Calculated properties

crystal & symmetry & method & Young's modulus E from the HSE06 hybrid functional [GPa] & G [GPa] & volumetric elastic modulus [GPa] & longitudinal elastic wave velocity (v_l) [km s⁻¹] \\
\hline
Mg2Cr3O8 & P63mc & HSE06 hybrid DFT & 195 & 75 & 160 & 7.95 \\